Task: estimate the r2SCAN+D3(BJ)-ATM result for Al<sub>2</sub>GeO<sub>6</sub>Zn in R3, #146.
Answer: unit cell volume (hexagonal axes, Z = 3) 271.4 Å³

Task: estimate the PET-OMat-S+D3(BJ) (machine-learned potential) result for InSSe<sub>2</sub>Y in R3m, #160.
Answer: unit cell volume (hexagonal axes, 15 atoms) 382.5 Å³ and volume per atom 25.50 Å³

Q: What does SCAN give for RuCuNiAl3 in P3m1?
A: The unit cell volume (6 atoms) is 74.70 Å³ and the volume per atom is 12.45 Å³.

Q: What does DFT (PBEsol) give for ordered RbO<sub>2</sub>I<sub>0.25</sub>Cl<sub>0.75</sub> in Imm2, #44?
A: The cell volume V is 647.2 Å³, the number of atoms in the cell is 32 and the volume per atom is 20.23 Å³.

Q: What does HSE06+D3(BJ) give for Cl<sub>4</sub>Ge<sub>2</sub>H<sub>2</sub> in P2<sub>1</sub>/c, #14?
A: The conventional cell volume is 373.8 Å³ and the number of formula units Z is 2.

Q: What does r2SCAN meta-GGA give for Ge<sub>4</sub>Sn in C2/m, #12?
A: The volume of the conventional unit cell is 502.8 Å³ and the number of formula units Z is 4.

Q: What does HSE06+D3(BJ) give for Ca<sub>2</sub>LaN<sub>2</sub> in R-3m, #166?
A: The cell volume V (hexagonal axes) is 315.6 Å³ and the number of formula units Z is 3.

Task: estimate the r2SCAN+rVV10 result for CuFSSr in P4/nmm, #129.
Answer: cell volume (8 atoms) 132.0 Å³ and volume per atom 16.50 Å³

Q: What does DFT (PBEsol) give for Ga<sub>2</sub>S<sub>2</sub>Te in I4/mmm, #139?
A: The unit-cell volume (10 atoms) is 191.7 Å³ and the volume per atom is 19.17 Å³.

Task: estimate the r2SCAN meta-GGA result for Cu<sub>3</sub>Ga<sub>5</sub>Ru in I-4m2, #119.
Answer: volume of the conventional unit cell 279.1 Å³ and number of atoms in the cell 18

Task: estimate the r2SCAN+rVV10 result for I<sub>6</sub>RaSr<sub>2</sub> in P-31m, #162.
Answer: cell volume 437.7 Å³ and number of atoms in the cell 9

Q: What does DFT (PBEsol) give for InLa<sub>4</sub>SbSe<sub>2</sub> in P2/m, #10?
A: The unit cell volume (8 atoms) is 243.7 Å³.

Task: estimate the vdW-DF-cx result for Au<sub>2</sub>BaGa<sub>2</sub> in I4/mmm, #139.
Answer: unit-cell volume 228.8 Å³ and number of atoms in the cell 10

Task: estimate the r2SCAN meta-GGA result for Sc5As4Te in Immm.
Answer: volume of the conventional unit cell (Z = 2) 429.4 Å³

Task: estimate the DFT (PBEsol) result for AgLi<sub>3</sub>Pd<sub>4</sub>Zr<sub>4</sub> in Imm2, #44.
Answer: cell volume (24 atoms) 405.9 Å³

Q: What does WC give for AuMgRbTe<sub>2</sub> in Cmme, #67?
A: The cell volume (20 atoms) is 658.9 Å³ and the volume per atom is 32.95 Å³.